## zinc-blende GaP (F-43m), P on Ga's site
r2SCAN with HSE06 band edges results
zero phonon line (hole capture at charge 0): 1.29 eV
relaxation energy (hole capture at charge 0): 0.26 eV
mean phonon energy (hole capture at charge 0): 34 meV
lower bound on the Huang Rhys factor (hole capture at charge 0): 7.8
classical barrier to nonradiative capture (hole capture at charge 0): 1.00 eV
emission peak if radiative (hole capture at charge 0): 1.03 eV